Computed values

When Ba2Ca2BiTe2Br (I4/mmm) is calculated with HSE, the cell volume is 623.0 Å³, the number of formula units Z is 2 and the volume per atom is 38.94 Å³.
We ran HSE on La2ZnO4 (lanthanum zinc oxide) (Pnma, orthorhombic) and found that its cell volume is 482.4 Å³, its number of atoms in the cell is 28 and its volume per atom is 17.23 Å³.
When AgAl (P-3m1) is calculated with EAM (force field) (remark: doubtful: it relaxed to a cell whose proportions differ from the given one's by over 8%), the cell volume (Z = 2) is 67.95 Å³.
When CO2 phase I is calculated with optB88-vdW, the cell volume is 158.3 Å³, the number of atoms in the cell is 12 and the volume per atom is 13.19 Å³.
When MgPbO3 (R3c) is calculated with GGA-PBE, the cell volume (hexagonal axes, 30 atoms) is 376.6 Å³.
We ran vdW-DF2 on ZrMo3V2N6 (zirconium molybdenum vanadium nitride) (P3m1, trigonal) and found that its cell volume (Z = 1) is 128.1 Å³ and its volume per atom is 10.67 Å³.
We ran rMS-RPBEl on the Ti-Pt compound Ti3Pt (Pm-3m, cubic) and found that its cell volume (4 atoms) is 64.85 Å³.
When CrS (chromium sulfide) (P6_3/mmc, hexagonal) is calculated with GGA-PBEsol (remark: not the ground state), the cell volume (Z = 2) is 53.53 Å³.
When Ca5SiO4(PO4)2 (P212121) is calculated with r²SCAN, the cell volume is 1044 Å³ and the number of atoms in the cell is 80.
When LiGe2N3 (Cmc2_1, orthorhombic) is calculated with r²SCAN, the cell volume is 265.4 Å³ and the number of formula units Z is 4.
When KGaO2 (potassium gallium oxide) (P-3m1, trigonal) is calculated with r²SCAN, the cell volume (4 atoms) is 48.88 Å³.
When the Ba-Pd-Hg-Ga compound Ba2PdHg3Ga4 (P-4m2, tetragonal) is calculated with r²SCAN, the cell volume is 242.8 Å³, the number of formula units Z is 1 and the volume per atom is 24.28 Å³.
We ran r2SCAN+rVV10 on Cu3NbTe2Se2 (Cmm2, orthorhombic) and found that its cell volume (Z = 2) is 382.6 Å³.
When Sn3TiSSe7 (Cm, monoclinic) is calculated with rVV10, the cell volume (Z = 2) is 624.6 Å³.
We ran PET-OMAD-S (machine-learned potential) on SnSi3O8 (Immm, orthorhombic) and found that its cell volume (24 atoms) is 214.3 Å³.
We ran vdW-DF-C09 on Sn3C (tin carbide) (P3m1, trigonal) and found that its cell volume is 95.18 Å³ and its number of formula units Z is 1.